{"compound": "InAsSe3", "space_group": "Cmc2_1", "system": "(150) facet, top layer Se, then AsSe, from the bulk band edges", "method": "HSE06", "surface ionization energy [eV]": 5.7}
{"compound": "HgWO4", "space_group": "I41/a", "method": "PBEsol", "lowest optical phonon at the zone centre (negative if imaginary) [cm⁻¹]": 63.45, "mean electronic relative permittivity": 5.701, "long-wavelength refractive index (mean over directions)": 2.388}